DFT results

When Ca4 Hf4 O11 in Pm is calculated with DFT (r2SCAN), the largest shear thickness coupling k2 is 0.7 %, the largest clamped film e31f is 0.38 C/m² and the largest harvesting figure is 0.51 GPa.
We ran DFT (r2SCAN) on ordered Ge0.5Si0.5O2 in I-4 and found that its largest shear thickness coupling k2 is 4.0 %, its largest clamped film e31f is 0.33 C/m² and its largest harvesting figure is 2.7 GPa.
When Ag1 Al1 Cr4 S8 in F-43m is calculated with r2SCAN and PBEsol+U, the largest shear thickness coupling k2 is 0.3 %, the largest clamped film e31f is 0.13 C/m² and the largest harvesting figure is 0.16 GPa.
We ran r2SCAN+rVV10 and r2SCAN on Ba3 P4 in Fdd2 and found that its largest shear thickness coupling k2 is 0.0 %, its largest clamped film e31f is 0.10 C/m² and its largest harvesting figure is 0.1 GPa.
When Al2 Cu2 Se1 Te3 in C2 is calculated with r2SCAN+rVV10 and r2SCAN, the largest shear thickness coupling k2 is 0.0 %, the largest clamped film e31f is 0.03 C/m² and the largest harvesting figure is 0 GPa.
We ran DFT (r2SCAN) on BaSi6ON8 in Imm2 and found that its largest shear thickness coupling k2 is 2.3 %, its largest clamped film e31f is 0.84 C/m² and its largest harvesting figure is 6.9 GPa.
We ran DFT (r2SCAN) on Ag3CrO4F in P-43m and found that its largest shear thickness coupling k2 is 37.4 %, its largest clamped film e31f is 1.01 C/m² and its largest harvesting figure is 10.0 GPa.
When ordered Cd0.5Zn0.5Se in Pmn21 is calculated with r2SCAN+rVV10 and r2SCAN, the largest shear thickness coupling k2 is 1.5 %, the largest clamped film e31f is 0.26 C/m² and the largest harvesting figure is 0.8 GPa.
We ran r2SCAN+rVV10 and r2SCAN on Be1 Sb2 Si1 in I-42d and found that its largest shear thickness coupling k2 is 0.1 %, its largest clamped film e31f is 0.09 C/m² and its largest harvesting figure is 0.07 GPa.
When Pt1 Se1 Sn1 in Pca21 is calculated with DFT (r2SCAN), the largest shear thickness coupling k2 is 0.3 %, the largest clamped film e31f is 0.27 C/m² and the largest harvesting figure is 0.28 GPa.